Calculated properties

compound	symmetry	functional	SOC-corrected cohesive energy [eV atom⁻¹]
Na₄OsN₃	Cc, no. 9	r²SCAN	3.53
beta-tantalum oxynitride	-	r²SCAN	7.22
Li₄PtSiO₆	C2, no. 5	r²SCAN	4.85
lithium hexachloroiridate(IV)	R3̄, no. 148	r²SCAN+rVV10	3.32
Rb₄IrO₆	R3̄c, no. 167	r²SCAN	3.66
lanthanum hafnate	Cmc2₁, no. 36	r²SCAN	7.39
YSc₂IrO₈	Cmmm, no. 65	r²SCAN	6.00
Cu₂Pt₃O₈	P1̄, no. 2	r²SCAN	4.15